{"compound": "hexagonal Zr4InC3", "space_group": "P63/mmc, #194", "method": "r2SCAN meta-GGA", "energy above hull (E_hull) [meV per atom]": 0.0, "atomization energy per atom [eV atom⁻¹]": 6.94, "electronic density of states at the Fermi level N(EF) [per eV per atom]": 0.21, "γ_bare [mJ/(mol K²)]": 3.92, "density [g/cc]": 6.79}
{"compound": "tetragonal carbon dioxide (CO2)", "space_group": "I-42d, #122", "method": "r2SCAN, harmonic", "upper-to-lower edge frequency ratio of the lowest phonon band gap (r2SCAN, 1 if no gap)": 1, "zero-point energy (r2SCAN) [meV per atom]": 137.4, "DFT (r2SCAN) vibrational entropy at T = 298 K [J/(mol K)]": 20.4}